compound	space group	functional	result
LiSbSe2	R-3m	DFT (PBEsol)	volume of the unit cell (hexagonal axes) 268.3 Å³; number of atoms in the cell 12
MgCr2O4	Fd-3m	AM05	cell volume (56 atoms) 571.8 Å³
RbAs	P212121	r2SCAN meta-GGA	cell volume V (Z = 8) 559.4 Å³
Be2Ga2Te5	C2	r2SCAN meta-GGA	cell volume V 498.4 Å³; number of formula units Z 2
YTiO	P4/nmm	DFT (PBEsol)	unit-cell volume 89.75 Å³; number of atoms in the cell 6; volume per atom 14.96 Å³
body-centered cubic V	-	PET-OMat-S (machine-learned potential)	unit-cell volume (2 atoms) 26.87 Å³
Lu7InO12	Pm	r2SCAN meta-GGA	conventional cell volume (20 atoms) 239.5 Å³
BaSr2MnPHF4	R3m	r2SCAN meta-GGA	unit-cell volume (hexagonal axes, Z = 3) 546.0 Å³; volume per atom 18.20 Å³
LiBeB	P21/m	r2SCAN meta-GGA	unit cell volume 63.54 Å³; number of atoms in the cell 6
Mo3GaC2	Pmc21	r2SCAN meta-GGA	cell volume V (Z = 8) 600.5 Å³
SrBi2Se4	Pnma	r2SCAN+rVV10	conventional cell volume (Z = 4) 828.0 Å³; volume per atom 29.57 Å³
Hf2ZrTiN4	Cmmm	DFT (PBE)	volume of the conventional unit cell 182.7 Å³; number of formula units Z 2; volume per atom 11.42 Å³
Cu3PtNi2	P3m1	r2SCAN meta-GGA	unit cell volume 72.38 Å³; number of atoms in the cell 6; volume per atom 12.06 Å³
CsCuO	Cmcm	DFT (PBE)	unit-cell volume (12 atoms) 328.8 Å³
Y2Al5BN8	P3m1	DFT (PBE)	volume of the unit cell 189.6 Å³; number of formula units Z 1
Ag2S3	Cmcm	r2SCAN+D4	unit cell volume (20 atoms) 410.2 Å³; volume per atom 20.51 Å³
Ca3Ga3TaSi2O14	P321	r2SCAN meta-GGA	volume of the conventional unit cell 283.1 Å³; number of formula units Z 1
beta-Sn	I41/amd	SevenNet-l3i5 (machine-learned potential)	unit cell volume (4 atoms) 113.4 Å³; volume per atom 28.36 Å³
SrHfCoAs2	I-4m2	r2SCAN meta-GGA	volume of the unit cell 216.3 Å³; number of formula units Z 2
HfTiV2O8	Cmm2	DFT (PBE)	unit cell volume 262.4 Å³; number of formula units Z 2; volume per atom 10.93 Å³
1T-LiTiSe2	P-3m1	r2SCAN meta-GGA	volume of the conventional unit cell 75.20 Å³; number of formula units Z 1
LaCuAu2	I4/mmm	HSE06 hybrid DFT	conventional cell volume (Z = 2) 174.8 Å³
Hf3Ta3C4	P3m1	MACE-MPA-0 (machine-learned potential)	cell volume 141.4 Å³; number of formula units Z 1
Ca2NH	Fd-3m	r2SCAN meta-GGA	volume of the conventional unit cell 1018 Å³; number of formula units Z 16; volume per atom 15.91 Å³